DFT results

Cs2N3Br [P4/mbm]; r2SCAN + SOC; SOC-induced valence-band spin splitting 0.00 meV; spin-splitting coefficient αVB 0.00 eV Å; CB spin splitting 0.00 meV; spin-splitting coefficient αCB 0.00 eV Å
SrSO4 [I4_1/a]; r2SCAN + SOC; SOC-induced valence-band spin splitting 0.00 meV; spin-splitting coefficient αVB 0.00 eV Å; CB spin splitting 0.00 meV; spin-splitting coefficient αCB 0.00 eV Å
BaH2SiP4O14 [P-1]; r2SCAN + SOC; SOC-induced valence-band spin splitting 0.00 meV; spin-splitting coefficient αVB 0.00 eV Å; CB spin splitting 0.00 meV; spin-splitting coefficient αCB 0.00 eV Å
C8H7CdFO6 [P-1]; r2SCAN + SOC; SOC-induced valence-band spin splitting 0.00 meV; spin-splitting coefficient αVB 0.00 eV Å; CB spin splitting 0.00 meV; spin-splitting coefficient αCB 0.00 eV Å
Cs2PdBr4 [P4/mmm]; r2SCAN + SOC; SOC-induced valence-band spin splitting 0.00 meV; spin-splitting coefficient αVB 0.00 eV Å; CB spin splitting 0.00 meV; spin-splitting coefficient αCB 0.00 eV Å
CaN2I2 [C2/m]; r2SCAN + SOC; SOC-induced valence-band spin splitting 0.00 meV; spin-splitting coefficient αVB 0.00 eV Å; CB spin splitting 0.00 meV; spin-splitting coefficient αCB 0.00 eV Å
Rb2SeI2Br4 [I4/m]; r2SCAN + SOC; SOC-induced valence-band spin splitting 0.00 meV; spin-splitting coefficient αVB 0.00 eV Å; CB spin splitting 0.00 meV; spin-splitting coefficient αCB 0.00 eV Å
Cs3SrCd2Br9 [P-3m1]; r2SCAN + SOC; SOC-induced valence-band spin splitting 0.00 meV; spin-splitting coefficient αVB 0.00 eV Å; CB spin splitting 0.00 meV; spin-splitting coefficient αCB 0.00 eV Å
SrGa2P2 [P2/m]; r2SCAN + SOC; SOC-induced valence-band spin splitting 0.00 meV; spin-splitting coefficient αVB 0.00 eV Å; CB spin splitting 0.00 meV; spin-splitting coefficient αCB 0.00 eV Å
TlHF3 [C2/c]; r2SCAN + SOC; SOC-induced valence-band spin splitting 0.00 meV; spin-splitting coefficient αVB 0.00 eV Å; CB spin splitting 0.00 meV; spin-splitting coefficient αCB 0.00 eV Å
Sn2Pd2ScYLi2 [P-4m2]; r2SCAN + SOC; SOC-induced valence-band spin splitting 7 meV; CB spin splitting 0.00 meV; spin-splitting coefficient αCB 0.17 eV Å
PaAlPdO6 [P312]; r2SCAN + SOC; SOC-induced valence-band spin splitting 12 meV; CB spin splitting 43 meV
MoMgO4 [Cmcm]; r2SCAN + SOC; SOC-induced valence-band spin splitting 0.00 meV; spin-splitting coefficient αVB 0.00 eV Å; CB spin splitting 0.00 meV; spin-splitting coefficient αCB 0.00 eV Å
Sn2PbRb2Se4 [C2/m]; r2SCAN + SOC; SOC-induced valence-band spin splitting 0.00 meV; spin-splitting coefficient αVB 0.00 eV Å; CB spin splitting 0.00 meV; spin-splitting coefficient αCB 0.00 eV Å
BaC2 [C2/c]; r2SCAN + SOC; SOC-induced valence-band spin splitting 0.00 meV; spin-splitting coefficient αVB 0.00 eV Å; CB spin splitting 0.00 meV; spin-splitting coefficient αCB 0.00 eV Å
TaBa2As3 [Cmce]; r2SCAN + SOC; SOC-induced valence-band spin splitting 0.00 meV; spin-splitting coefficient αVB 0.00 eV Å; CB spin splitting 0.00 meV; spin-splitting coefficient αCB 0.00 eV Å
FePSe [P2_1/c]; r2SCAN + SOC; SOC-induced valence-band spin splitting 0.00 meV; spin-splitting coefficient αVB 0.00 eV Å; CB spin splitting 0.00 meV; spin-splitting coefficient αCB 0.00 eV Å
C8H14MgN4O8 [P2_1/c]; r2SCAN + SOC; SOC-induced valence-band spin splitting 0.00 meV; spin-splitting coefficient αVB 0.00 eV Å; CB spin splitting 0.00 meV; spin-splitting coefficient αCB 0.00 eV Å
C17H13N3O2S [P-1]; r2SCAN + SOC; SOC-induced valence-band spin splitting 0.00 meV; spin-splitting coefficient αVB 0.00 eV Å; CB spin splitting 0.00 meV; spin-splitting coefficient αCB 0.00 eV Å
NASICON-type NaHf2As3O12; r2SCAN + SOC; SOC-induced valence-band spin splitting 0.00 meV; spin-splitting coefficient αVB 0.00 eV Å; CB spin splitting 0.00 meV; spin-splitting coefficient αCB 0.00 eV Å
Ti2ZnPbO6 [C2/c]; r2SCAN + SOC; SOC-induced valence-band spin splitting 0.00 meV; spin-splitting coefficient αVB 0.00 eV Å; CB spin splitting 0.00 meV; spin-splitting coefficient αCB 0.00 eV Å
Ba5P4 [Pnma]; r2SCAN + SOC; SOC-induced valence-band spin splitting 0.00 meV; spin-splitting coefficient αVB 0.00 eV Å; CB spin splitting 0.00 meV; spin-splitting coefficient αCB 0.00 eV Å
Sr2ZnHfS5 [Cmc21]; r2SCAN + SOC; SOC-induced valence-band spin splitting 0.00 meV; spin-splitting coefficient αVB 0.06 eV Å; CB spin splitting 0.00 meV
C15H10ClNO4S [P-1]; r2SCAN + SOC; SOC-induced valence-band spin splitting 0.00 meV; spin-splitting coefficient αVB 0.00 eV Å; CB spin splitting 0.00 meV; spin-splitting coefficient αCB 0.00 eV Å
Rb3BiSc2Se6 [C2/m]; r2SCAN + SOC; SOC-induced valence-band spin splitting 0.00 meV; spin-splitting coefficient αVB 0.00 eV Å; CB spin splitting 0.00 meV; spin-splitting coefficient αCB 0.00 eV Å
RbAg2PSe4 [I222]; r2SCAN + SOC; SOC-induced valence-band spin splitting 0.00 meV; CB spin splitting 0.00 meV
NbGaMg2N4 [Pmn2_1]; r2SCAN + SOC; SOC-induced valence-band spin splitting 0.00 meV; CB spin splitting 23 meV
BeRaSiO4 [Cm]; r2SCAN + SOC; SOC-induced valence-band spin splitting 10 meV; CB spin splitting 0.00 meV; spin-splitting coefficient αCB 0.06 eV Å
Ra2ThO4 [Pbam]; r2SCAN + SOC; SOC-induced valence-band spin splitting 0.00 meV; spin-splitting coefficient αVB 0.00 eV Å; CB spin splitting 0.00 meV; spin-splitting coefficient αCB 0.00 eV Å
LaSc(PO4)2 [P-3m1]; r2SCAN + SOC; SOC-induced valence-band spin splitting 0.00 meV; spin-splitting coefficient αVB 0.00 eV Å; CB spin splitting 0.00 meV; spin-splitting coefficient αCB 0.00 eV Å
Al2InBiS6 [C2/c]; r2SCAN + SOC; SOC-induced valence-band spin splitting 0.00 meV; spin-splitting coefficient αVB 0.00 eV Å; CB spin splitting 0.00 meV; spin-splitting coefficient αCB 0.00 eV Å
Hf(SeO3)2 [R3]; r2SCAN + SOC; SOC-induced valence-band spin splitting 5 meV; spin-splitting coefficient αVB 0.09 eV Å; CB spin splitting 170 meV